PBEsol+DMFT gives Ni2Co5 (space group C2/m) an electronic heat capacity coefficient γ of 129.22 mJ/(mol K²).
PBEsol+DMFT gives AuFe4Nb (space group F-43m) (at the lattice parameters of ZrFe4Au) an electronic heat capacity coefficient γ of 183.84 mJ/(mol K²).
PBEsol+DMFT predicts that NiTeS2 (space group R-3m) has an electronic heat capacity coefficient γ of 9.800 mJ/(mol K²).
r2SCAN meta-GGA gives chalcopyrite CdSiAs2 a volume at 300 K of 24.11 Å³/atom, a density at 300 K of 5.00 g/cm³, a static bulk modulus of 68 GPa, a bulk modulus at 0 K of 67 GPa, a bulk modulus at 300 K of 66 GPa and a heat capacity at constant pressure at 300 K of 91.2 J/(mol K). Experiment gives it a density of 5.117 g/cm³ (chalcopyrite, X-ray).
r2SCAN meta-GGA gives Cu6Sn5 with Co on 1 of 12 Cu sites and Sb on 4 of 10 Sn sites a volume change on forming from the elements of -8.87 %, a heat of formation of -0.0117 eV/atom and an energy above competing phases of 0.044 eV/atom.
r2SCAN meta-GGA gives matlockite-type SrClF (space group P4/nmm) a vibrational entropy (50 K) of 7.8 J/(mol K), a vibrational entropy (100 K) of 29.7 J/(mol K), a vibrational entropy (200 K) of 68.1 J/(mol K), a vibrational entropy (298 K) of 94.8 J/(mol K), a vibrational entropy (600 K) of 145.2 J/(mol K) and a vibrational entropy (1000 K) of 183.0 J/(mol K).
r2SCAN meta-GGA predicts that Zn5Pd3Ba2 (space group Ibam) has an energy above hull of 45 meV/atom, a cohesive energy of 2.83 eV/atom, a states at Fermi level of 0.38 per eV per atom, an unenhanced Sommerfeld coefficient of 9.1 mJ/(mol K²) and a density of 7.19 g/cm³.
DFT (PBEsol) gives Hf2O (space group P-3m1) an entropy at 298.15 K of 90.57 J/(mol K).
r2SCAN meta-GGA gives Zr3HfN (space group Pm-3m) an energy above hull of 62 meV/atom, a cohesive energy of 6.42 eV/atom, a states at Fermi level of 0.87 per eV per atom, an unenhanced Sommerfeld coefficient of 10.30 mJ/(mol K²), a density of 8.23 g/cm³ and a formation energy with spin-orbit coupling of -0.781 eV/atom.
r2SCAN meta-GGA gives AgNiBa5 (space group C2/c) an energy above hull of 75 meV/atom, a cohesive energy of 2.53 eV/atom, a states at Fermi level of 0.81 per eV per atom, an unenhanced Sommerfeld coefficient of 13.30 mJ/(mol K²) and a density of 4.02 g/cm³.
r2SCAN meta-GGA predicts that Ni5Mg6 (space group Immm) has an energy above hull of 89 meV/atom, a cohesive energy of 3.10 eV/atom, a states at Fermi level of 0.36 per eV per atom, an unenhanced Sommerfeld coefficient of 9.2 mJ/(mol K²) and a density of 4.44 g/cm³.
r2SCAN meta-GGA predicts that SnMoTi2 (space group P4/mmm) has an energy above hull of 60 meV/atom, a cohesive energy of 4.88 eV/atom, a states at Fermi level of 0.48 per eV per atom, an unenhanced Sommerfeld coefficient of 4.56 mJ/(mol K²), a density of 7.55 g/cm³ and a formation energy with spin-orbit coupling of -0.312 eV/atom.
r2SCAN meta-GGA gives NiAs-type AlAs a vibrational entropy (50 K) of 4.4 J/(mol K), a vibrational entropy (100 K) of 17.8 J/(mol K), a vibrational entropy (200 K) of 43.0 J/(mol K), a vibrational entropy (298 K) of 60.8 J/(mol K), a vibrational entropy (600 K) of 94.2 J/(mol K) and a vibrational entropy (1000 K) of 119.4 J/(mol K). Experiment gives AlAs (F-43m) a standard entropy of 60.25 J/(mol K) (298.15 K).
PET-MAD, harmonic, on a structure that the potential relaxed and DFT didn't predicts that Sc2SbTe5 (space group Pm) has a ratio of the lowest phonon gap's upper edge to its lower (1 if there is no gap) by a learned potential of 1, a zero-point energy by a learned potential of 20.9 meV per atom and a vibrational entropy at 298 K by a learned potential of 352.0 J/(mol K).
r²SCAN, harmonic gives B7AsO12 (space group P21/c) a ratio of the lowest phonon gap's upper edge to its lower (1 if there is no gap) by r2SCAN of 1.07, a zero-point energy by r2SCAN of 124.7 meV per atom and a vibrational entropy at 298 K by r2SCAN of 272 J/(mol K).
r2SCAN meta-GGA gives AuCu6Si (space group Amm2) an energy above hull of 58 meV/atom, a cohesive energy of 3.94 eV/atom, a states at Fermi level of 0.27 per eV per atom, an unenhanced Sommerfeld coefficient of 5.12 mJ/(mol K²), a density of 10.16 g/cm³ and a formation energy with spin-orbit coupling of -0.017 eV/atom.